We ran r2SCAN meta-GGA on monoclinic Hf2CoIn (C2/m, monoclinic) and found that its ΔE_hull is 52 meV per atom, its cohesive energy of the solid is 5.25 eV atom⁻¹, its total DOS at the Fermi energy is 0.76 per eV per atom, its bare Sommerfeld coefficient is 7.20 mJ/(mol K²), its density ρ is 11.44 g cm⁻³ and its heat of formation with spin-orbit effects included is -0.298 eV atom⁻¹.
When orthorhombic Mg4AuSn (Pnma, orthorhombic) is calculated with r2SCAN meta-GGA, the ΔE_hull is 42 meV per atom, the cohesive energy of the solid is 2.60 eV atom⁻¹, the total DOS at the Fermi energy is 0.34 per eV per atom, the bare Sommerfeld coefficient is 4.80 mJ/(mol K²), the density ρ is 5.39 g cm⁻³ and the heat of formation with spin-orbit effects included is -0.356 eV atom⁻¹.
We ran r2SCAN+rVV10 on tetragonal In2BiAs (I-42d, tetragonal) and found that its heat capacity at 50 K and constant volume is 46.8 J/(mol K), its heat capacity at 100 K and constant volume is 76.0 J/(mol K), its heat capacity at 200 K and constant volume is 92.4 J/(mol K), its heat capacity at 298 K and constant volume is 96.4 J/(mol K), its heat capacity at 600 K and constant volume is 98.8 J/(mol K) and its heat capacity at 1000 K and constant volume is 99.6 J/(mol K).
When Zr3N4 (Pnma) is calculated with r2SCAN meta-GGA, the lattice vibrational entropy at 50 K is 7.0 J/(mol K), the lattice vibrational entropy at 100 K is 29.4 J/(mol K), the lattice vibrational entropy at 200 K is 81.9 J/(mol K), the lattice vibrational entropy at 298 K is 128.8 J/(mol K), the lattice vibrational entropy at 600 K is 232.4 J/(mol K) and the lattice vibrational entropy at 1000 K is 317.1 J/(mol K).
When hexagonal V4SnB2Se (P-6m2, hexagonal) (lattice fixed to that of V4SnC2Se) is calculated with PBEsol+DMFT, the Sommerfeld coefficient γ is 12.856 mJ/(mol K²).
When tetragonal Ce2BiON (I-4m2, tetragonal) is calculated with r2SCAN meta-GGA, the ΔE_hull is 0.0 meV per atom, the cohesive energy of the solid is 5.75 eV atom⁻¹, the total DOS at the Fermi energy is 0.45 per eV per atom, the bare Sommerfeld coefficient is 5.30 mJ/(mol K²), the density ρ is 8.09 g cm⁻³ and the heat of formation with spin-orbit effects included is -2.194 eV atom⁻¹.
We ran r2SCAN meta-GGA on monoclinic CaTa4O8 (Cm, monoclinic) and found that its ΔE_hull is 0.0 meV per atom, its cohesive energy of the solid is 7.32 eV atom⁻¹, its total DOS at the Fermi energy is 0.12 per eV per atom, its bare Sommerfeld coefficient is 3.6 mJ/(mol K²), its density ρ is 9.35 g cm⁻³ and its heat of formation with spin-orbit effects included is -2.963 eV atom⁻¹.
We ran DFT (PBEsol) on cubic CaLaPb6 (Fm-3m, cubic) and found that its directionally averaged linear coefficient of thermal expansion (CTE) at 300 K is 18.93 ppm/K, its thermodynamic Grüneisen parameter γth at 300 K is 1.955, its molar heat capacity at constant pressure and 300 K is 206.72 J/(mol K) and its entropy S at T = 298.15 K is 426.16 J/(mol K).